{"formula": "orthorhombic B2 In1 P3", "sg": "Cmcm", "xc": "DFT-PBEsol", "unit cell volume [Å³]": 447.0, "number of atoms in the cell": 24, "volume per atom [Å³]": 18.63}
{"formula": "In2Ga3As4Sb", "sg": "Cm", "xc": "DFT-HSE06", "cell volume V [Å³]": 524.0, "number of formula units Z": 2}
{"formula": "hexagonal Bi1 K1 Na1 Rb1", "sg": "P63mc", "xc": "r2SCAN+rVV10", "unit cell volume [Å³]": 325.6, "number of formula units Z": 2, "volume per atom [Å³]": 40.70}
{"formula": "rhombohedral Fe3 Pb2", "sg": "R-3m", "xc": "MACE-MPA-0 (machine-learned potential)", "unit cell volume (hexagonal axes) [Å³]": 552.6, "number of atoms in the cell": 30}
{"formula": "tetragonal Bi1 In2 S1", "sg": "P4/mmm", "xc": "DFT-r2SCAN", "conventional cell volume [Å³]": 107.1, "number of formula units Z": 1}
{"formula": "tetragonal Mg4 Na1 Sn2", "sg": "P42/mnm", "xc": "DFT-r2SCAN", "volume of the unit cell [Å³]": 362.5, "number of atoms in the cell": 14}
{"formula": "cubic Ga2 O1 Sc6", "sg": "Fm-3m", "xc": "DFT-PBEsol", "volume of the unit cell [Å³]": 648.8, "number of atoms in the cell": 36}
{"formula": "cubic Pd2 Sn1 Yb1", "sg": "Fm-3m", "xc": "DFT-r2SCAN", "unit cell volume [Å³]": 302.9, "number of formula units Z": 4, "volume per atom [Å³]": 18.93}